Calculated properties

Formula  Space group  Theory  Remark  Result  measured
CmBr2F  No. 160  r2SCAN+rVV10  -  convex hull distance ΔE_hull 0.0 meV atom⁻¹; atomisation energy per atom 4.82 eV per atom; mass density 7.01 g/cm^3; total magnetization 7 μB per formula unit; ΔHf (incl. SOC) -2.799 eV per atom  -
TlSr2IO6  No. 146  r2SCAN meta-GGA  -  convex hull distance ΔE_hull 96 meV atom⁻¹; atomisation energy per atom 4.07 eV per atom; mass density 5.85 g/cm^3; ΔHf (incl. SOC) -1.647 eV per atom  -
Na3Ac2PuTe6  No. 12  r2SCAN+rVV10  -  convex hull distance ΔE_hull 5 meV atom⁻¹; atomisation energy per atom 4.03 eV per atom; mass density 6.05 g/cm^3; ΔHf (incl. SOC) -1.537 eV per atom  -
Sc2S2ICl  No. 25  r2SCAN+rVV10  -  convex hull distance ΔE_hull 9 meV atom⁻¹; atomisation energy per atom 5.00 eV per atom; mass density 3.35 g/cm^3; ΔHf (incl. SOC) -2.101 eV per atom  -
MnSbPoO6  No. 9  r2SCAN+U  -  convex hull distance ΔE_hull 25 meV atom⁻¹; mass density 7.07 g/cm^3; ΔHf (incl. SOC) -1.509 eV per atom  -
monoclinic MnSb2S4  No. 12  r2SCAN+rVV10  -  convex hull distance ΔE_hull 2 meV atom⁻¹; atomisation energy per atom 3.59 eV per atom; mass density 4.31 g/cm^3; ΔHf (incl. SOC) -0.533 eV per atom  MnSb2S4 (Pnma): density 4.512 g/cm³ (single crystal, 295 K, X-ray density, single-crystal X-ray diffraction)
Sr3TaP3O  No. 62  r2SCAN+rVV10  -  convex hull distance ΔE_hull 0.0 meV atom⁻¹; atomisation energy per atom 5.18 eV per atom; mass density 4.40 g/cm^3; ΔHf (incl. SOC) -1.718 eV per atom  -
Sr2SmNbO6  No. 14  r2SCAN meta-GGA  4f levels left out  convex hull distance ΔE_hull 0.0 meV atom⁻¹; mass density 5.88 g/cm^3  -